Simulation summary

| formula | symmetry | functional | result |
|---|---|---|---|
| Cd₅SSeTe₃ | Cm | DFT (r2SCAN) | volume of the unit cell (20 atoms) 634.9 Å³ |
| CaY2CrO6 | R-3 | PET-OMat-S (machine-learned potential) | volume of the unit cell (hexagonal axes, Z = 3) 393.1 Å³ |